The (100) facet of VMoCo2Si2 (#31) (3.5 Å film) was studied in PBEsol, where its mean nearest-neighbour distance equals 2.324 Å, its film thickness measured between the outermost atomic centers equals 2.507 Å and its shortest interatomic distance equals 2.310 Å.

BaSe (Fm-3m) (on the lattice of BaS) was studied in r2SCAN, where its mean nearest-neighbour distance equals 3.211 Å and its mean bond length between the Se site and its 6 nearest neighbours equals 3.211 Å.

Within r2SCAN, the (110) surface of NbNi2Al (Fm-3m) (8.4 Å film) is found to have a mean nearest-neighbour distance of 2.466 Å, a film thickness measured between the outermost atomic centers of 6.462 Å and a shortest interatomic distance of 2.458 Å.

Within PBE, an atomically thin sheet of WSeS (+2.25% uniaxial strain along a shortest lattice vector, other dimensions held) is found to have a mean nearest-neighbour distance of 2.463 Å, a thickness between the outermost atoms of 3.442 Å, a shortest W–neighbor distance in the first coordination shell of 2.414 Å and a longest center-to-vertex distance in the W coordination polyhedron of 2.576 Å.

CdMn2Te3 (P3m1) (+2% uniaxial strain along [0001], other dimensions held) was studied in PBE, where its mean nearest-neighbour distance equals 2.940 Å, its shortest Cd–neighbor distance in the first coordination shell equals 3.045 Å and its longest center-to-vertex distance in the Cd coordination polyhedron equals 3.114 Å.

The (10-10) surface of wurtzite CuCl (P63mc) (16.6 Å film) was studied in PBE, where its mean nearest-neighbour distance equals 2.292 Å, its film thickness measured between the outermost atomic centers equals 14.59 Å and its shortest interatomic distance equals 2.262 Å.

Within PBEsol, an atomically thin sheet of Zr3TeS5 is found to have a mean nearest-neighbour distance of 2.580 Å, a thickness between the outermost atoms of 3.325 Å, a cell length a of 6.362 Å, a mean Te–neighbor distance (3 nearest neighbors) of 2.900 Å and a mean S–neighbor distance (3 nearest neighbors) of 2.544 Å.

Within PBEsol, Sc3InC (#221) (on the lattice of Ti3InC) is found to have a mean nearest-neighbour distance of 2.274 Å and a mean bond length between the Sc site and its 2 nearest neighbours of 2.100 Å.

The (11-20) surface of PdSe (P63/mmc) (7.6 Å film) was studied in PBEsol, where its mean nearest-neighbour distance equals 2.524 Å, its film thickness measured between the outermost atomic centers equals 5.785 Å and its shortest interatomic distance equals 2.487 Å.

Within PBEsol, Pt (+2.4% shear strain between [110] and [001]) is found to have a mean nearest-neighbour distance of 2.747 Å, a shortest Pt–neighbor distance in the first coordination shell of 2.747 Å and a longest center-to-vertex distance in the Pt coordination polyhedron of 2.794 Å.

L12 MgAg3 (#221) (-2.4% biaxial strain in the (001) plane) was studied in PBEsol, where its mean nearest-neighbour distance equals 2.815 Å and its shortest Ag–neighbor distance in the first coordination shell equals 2.815 Å.

beta-brass (CuZn) (#221) (+2% biaxial strain in the (111) plane, other dimensions held) was studied in PBEsol, where its mean nearest-neighbour distance equals 2.520 Å, its shortest Zn–neighbor distance in the first coordination shell equals 2.520 Å and its longest center-to-vertex distance in the Zn coordination polyhedron equals 2.564 Å.

ZrNbCN (P3m1) (on the lattice of VNbCN) was studied in PBEsol, where its mean nearest-neighbour distance equals 2.113 Å and its mean bond length between the Zr site and its 6 nearest neighbours equals 2.162 Å.

Within PBEsol, the (311) facet of fluorite-type CoSi2 (#225) (8.0 Å film) is found to have a mean nearest-neighbour distance of 2.277 Å, a film thickness measured between the outermost atomic centers of 7.041 Å and a shortest interatomic distance of 2.259 Å.

B2 TiOs (Pm-3m) (on the lattice of TiMo) was studied in PBEsol, where its mean nearest-neighbour distance equals 2.706 Å and its mean bond length between the Os site and its 8 nearest neighbours equals 2.706 Å.

NbSiAs (#129) (+2% biaxial strain in the (001) plane, other dimensions held) was studied in PBEsol, where its mean nearest-neighbour distance equals 2.631 Å, its shortest As–neighbor distance in the first coordination shell equals 2.711 Å and its longest center-to-vertex distance in the As coordination polyhedron equals 3.082 Å.

TiGe3 (#139) was studied in PBEsol, where its mean nearest-neighbour distance equals 2.695 Å, its cell length a equals 3.811 Å, its c-axis length equals 9.094 Å and its mean bond length between the Ge site and its 12 nearest neighbours equals 2.876 Å.

Within rev-vdW-DF2, 2H graphite (C) (+4.5% shear strain between [1-100] and [11-20]) is found to have a mean nearest-neighbour distance of 1.403 Å, a shortest C–neighbor distance in the first coordination shell of 1.403 Å and a longest center-to-vertex distance in the C coordination polyhedron of 1.445 Å.

Within PBE, Ba3HfSn2O9 (Pmmm) (on the lattice of Ba3HfTi2O9) is found to have a mean nearest-neighbour distance of 2.208 Å and a mean bond length between the Sn site and its 5 nearest neighbours of 2.042 Å.

CdPbS2 (P-4m2) (on the lattice of CdHgS2) was studied in PBEsol, where its mean nearest-neighbour distance equals 2.480 Å and its mean bond length between the Pb site and its 4 nearest neighbours equals 2.673 Å.

Within r2SCAN, Rb2Te (#225) (on the lattice of Rb2Se) is found to have a mean nearest-neighbour distance of 3.487 Å and a mean bond length between the Te site and its 8 nearest neighbours of 3.487 Å.

GaBP2 (P-4m2) (-1.5% biaxial strain in the (001) plane, other dimensions held) was studied in PBEsol, where its mean nearest-neighbour distance equals 2.080 Å, its shortest P–neighbor distance in the first coordination shell equals 2.016 Å and its longest center-to-vertex distance in the P coordination polyhedron equals 2.272 Å.

CuGa5Se8 (#111) (on the lattice of CuIn5Se8) was studied in PBEsol, where its mean nearest-neighbour distance equals 2.464 Å and its mean bond length between the Ga site and its 4 nearest neighbours equals 2.502 Å.

CsCu2Cl3 (Cmcm) (on the lattice of CsCu2Br3) was studied in PBEsol, where its mean nearest-neighbour distance equals 2.505 Å and its average distance from the Cl site to the atoms in its nearest-neighbour shell equals 2.367 Å.